Computed values

| Compound | Symmetry | System | Functional | Result |
|---|---|---|---|---|
| NdO2Rb | R-3m, no. 166 | conduction-band electrons | r2SCAN + SOC | thermoelectric power at 300 K and a carrier density of 1e+18 cm⁻³ -534 μV K⁻¹; thermoelectric power at 300 K and a carrier density of 1e+19 cm⁻³ -337 μV K⁻¹; thermoelectric power at 300 K and a carrier density of 1e+20 cm⁻³ -155 μV K⁻¹; thermoelectric power at 300 K and a carrier density of 1e+21 cm⁻³ -41 μV K⁻¹ |
| CaLaRu2Si4 | Pm, no. 6 | - | r²SCAN | mean imaginary dielectric constant ε₂ due to interband transitions at wavelengths of 800 to 2500 nm 25 |
| WFeNiIr | I-4m2 | - | r²SCAN | magnetization 0.60 T; P(EF) -14 % |
| InNaO7P2 | P2_1/c, no. 14 | - | HSE | ε∞ 2.55; index of refraction (n) 1.60; optical anisotropy Δn 0.023; below-bandgap Fresnel reflectance 0.053; electronic polarizability volume 11.4 Å³ per formula unit |